Simulation summary

At the r2SCAN+D3(BJ)-ATM level, ZnBiBr (Cmcm) (on the lattice of ZnBiI) shows a theoretical band gap of 0.00 eV.
According to PET-OMat-S (machine-learned potential), CaNiGeSi₂ (No. 107) has a lowest optical phonon at the zone centre (negative if imaginary) of 115.5 cm⁻¹.
At the r2SCAN+rVV10 shifted to the HSE06 gap level, K4ZrS4 (P-1) shows a refractive index at 589 nm (at 40° from c) of 1.94, a refractive index at 589 nm (at 21° from b) of 1.96 and a refractive index at 589 nm (at 23° from a) of 1.98.
According to r²SCAN, TlMg(SO₄)₂ (No. 148) has a field gradient Vzz (Tl) of 7.85 ×10²¹ V/m², a field gradient's asymmetry (Tl) of 0.99, a field gradient Vzz (Mg) of -0.40 ×10²¹ V/m², a field gradient's asymmetry (Mg) of 0.85, a quadrupole coupling size (Mg) of 1.95 MHz and a highest NQR line (Mg) of 0.527 MHz.
According to r²SCAN, the Ni-Rh-Ir compound Ni₅Rh₄Ir (No. 12) has a theoretical band gap with spin-orbit coupling of 0.00 eV.
According to HSE, the (110) surface plane of titanite (CaTiSiO₅) (No. 15) (terminated by O over CaSiO, from the bulk band edges) has a surface ionization energy of 8.84 eV.
At the r²SCAN level, LiAsTeO₆ (No. 163) shows an electron density of states mass of 0.50 m_e, an effective density of conduction states at 300 K of 8.9e+18 per cm³, a distance to the next conduction band of 0.61 eV, a hole mass of 4.7 m_e, a hole density of states mass of 8.4 m_e and an effective density of valence states at 300 K of 6.1e+20 per cm³.
At the r²SCAN level, the Zr-Ti-Co compound Zr₃TiCo₈ (No. 160) shows a net magnetic moment of 0.67 μB/atom.
At the r²SCAN level, the La-Pd-Al compound La₂PdAl₇ (No. 109) shows a states at the Fermi level of 0.22 per eV per atom.
At the r2SCAN+rVV10 level, C₁₂H₈CuN₂O₄ (No. 9) shows an elastic constant (C44) of 26.1 GPa, an elastic constant (C55) of 11.9 GPa, an elastic constant (C66) of 12.9 GPa, an elastic constant (C15) of 9.4 GPa, an elastic constant (C25) of 18.4 GPa and an elastic constant (C35) of 15.4 GPa.
According to r²SCAN, Pd4Sn3Ge (Pm) has a field gradient Vzz (Ge) of 6.02 ×10²¹ V/m², a field gradient's asymmetry (Ge) of 0.82, a quadrupole coupling size (Ge) of 28.5 MHz and a highest NQR line (Ge) of 4.48 MHz.
According to r²SCAN, Fe2Co3Si (P-3m1) has a shear modulus of 122 GPa and a Young's modulus of 308 GPa.
According to PBEsol on HSE06 bands with spin–orbit coupling, hole transport in tetragonal BaO₂ (No. 139) (remark: At their thermal speed the carriers would travel less than 0.5 nm between collisions, so transport in bands, which the calculation assumes, doesn't hold) has a conductivity mass at 300 K (a) of 6.2 m_e and a conductivity mass at 300 K (c) of 1.4 m_e.
When TiGe (orthorhombic, Pmm2) is measured, the density is 5.86 g/cm³. According to r²SCAN, TiGe (titanium germanide) (No. 62) (no spin) has a density of 6.28 g/cm³, a cohesive energy of 4.91 eV/atom and a states at Fermi level of 0.218 per eV per atom.
According to r²SCAN, La3MoC3 (Cmcm) has a plasma frequency of 2.23 eV, a rms Fermi velocity of 3.72 ×10⁵ m/s, a resistivity times mean free path of 38.8 ×10⁻¹⁶ Ω m², a lowest plasma frequency of 1.24 eV, a highest plasma frequency of 3.42 eV and a resistivity times mean free path along best axis of 17.3 ×10⁻¹⁶ Ω m².
At the HSE level, ZnIn₂SnO₆ (zinc indium tin oxide) (No. 146) shows a theoretical least direct gap of 3.05 eV.